Calculated properties

crystal & symmetry & case & functional & calculated band gap [eV] \\
\hline
triclinic CaSiAs₂S₆ & P1 & - & DFT (r2SCAN) & 1.78 \\
monoclinic Fe₄AlGeO₈ & Cm & - & hybrid DFT (HSE06) & 1.08 \\
trigonal KTlTiF₆ & P312 & - & DFT (r2SCAN) & 4.22 \\
Ba3MgFe2O9 & P-3m1 & - & hybrid DFT (HSE06) & 0.00 \\
orthorhombic NaTlCa₂O₄ & Imma & - & hybrid DFT (HSE06) & 2.59 \\
rhombohedral Sc₃InSi₄O₁₄ & R3̄m & - & hybrid DFT (HSE06) & 4.83 \\
monoclinic MgCdCuInSe₄ & Cm & - & r2SCAN+rVV10 & 0.15 \\
CsCrOsO6 & P312 & - & hybrid DFT (HSE06) & 1.20 \\
orthorhombic YScSi₂ & Amm2 & - & hybrid DFT (HSE06) & 0.00 \\
cubic MgCoCr₄O₈ & F4̄3m & - & r2SCAN+U & 3.02 \\
tetragonal BaTiSn₂O₆ & P4mm & - & DFT-PBEsol & 1.32 \\
orthorhombic Al₆As₅Sb & C222 & P = 2 GPa & hybrid DFT (HSE06) & 1.82 \\
triclinic C₂₈H₂₈Br₂Cd₂N₄O₁₀ & P1̄ & - & hybrid DFT (HSE06) & 3.91 \\
tetragonal W₄Ag & I4/mmm & - & hybrid DFT (HSE06) & 0.00 \\
orthorhombic SrIrNi & Imma & - & HSE12s+SOC & 0.00 \\
BeAg2SnTe4 & I-42m & +1.5% shear strain between [100] and [001] & DFT (LDA) & 0.00 \\